With HSE06 hybrid DFT, we obtain for the (100) facet of cobalt tin sulfide Co4SnS8 (#216) (terminated by 2 S over 2 Co, from the bulk band edges) a conduction band minimum below the vacuum level of 4.9 eV.
With r2SCAN meta-GGA, we obtain for the (21-34) facet of lanthanum molybdenum oxide La6MoO12 (#148) (terminated by 2 O over La6MoO8, from the bulk band edges) a conduction band minimum below the vacuum level of 2.3 eV.
With r2SCAN meta-GGA, we obtain for the (10-10) surface of Na6CoS4 (P63mc) (ending in Na over 2 Na, from the bulk band edges) a conduction band minimum below the vacuum level of 1.4 eV.
Calculations on the (100) facet of rutile (titanium dioxide) (terminated by O over Ti, from the bulk band edges) with HSE06 hybrid DFT yield a conduction band minimum below the vacuum level of 5.2 eV. Experiment gives TiO2 (rutile, P42/mnm) a surface electron affinity of 4 eV.
With r2SCAN+U, we obtain for the Ba2La2NiTe2O12 (10-17) surface (#148) (terminated by O over O, a half layer of Ni, BaLa, TeO, O and O, from the bulk band edges) a conduction band minimum below the vacuum level of 2.3 eV.
With r2SCAN meta-GGA, we obtain for the CuIrSiS4 (110) surface (#74) (terminated by a half layer of Cu over 2 S, from the bulk band edges) a conduction band minimum below the vacuum level of 4.2 eV.
Calculations on the (010) facet of lutetium pyrosilicate (Lu2Si2O7) (#12) (terminated by Lu over 2 O, from the bulk band edges) with HSE06 hybrid DFT yield a conduction band minimum below the vacuum level of 0.1 eV.
With r2SCAN+rVV10, we obtain for the (0001) facet of tungsten molybdenum selenide WMoSe4 (#164) (terminated by Se over Mo, Se, Se and W, from the bulk band edges) a conduction band minimum below the vacuum level of 4.1 eV.
With TASK, we obtain for an atomically thin sheet of In2TeSe (#164) (thickness 1 layer) (remark: doubtful) a conduction band minimum below the vacuum level of 3.4 eV.
With r2SCAN meta-GGA, we obtain for the Ag2Pd(NO2)4 (001) surface (#14) (terminated by O (out of AgN2O) over O, AgN2 (out of AgN2O) and 3 O, from the bulk band edges) a conduction band minimum below the vacuum level of 4.4 eV.
Calculations on the α-lanthanum sesquisulfide (101) surface (terminated by La (out of LaS) over S (out of LaS) and S, from the bulk band edges) with HSE06 hybrid DFT yield a conduction band minimum below the vacuum level of 3.3 eV.
Calculations on the BaLaAgTe2S (130) surface (#63) (terminated by Ag over S, from the bulk band edges) with HSE06 hybrid DFT yield a conduction band minimum below the vacuum level of 3.1 eV.